Calculated properties

## strontium manganese fluoride SrMnF6 (#166), (01-12) slab, outermost layer F, subsurface 2 F
r2SCAN+U results
outward displacement of the outermost F atoms relative to the slab centre: -0.02 Å

## Heusler GaVCo2, (110) slab, outermost layer GaVCo2, subsurface GaVCo2
r²SCAN results
outward displacement of the outermost Co atoms relative to the slab centre: -0.10 Å
outward displacement of the outermost V atoms relative to the slab centre: -0.05 Å
outward displacement of the outermost Ga atoms relative to the slab centre: 0.14 Å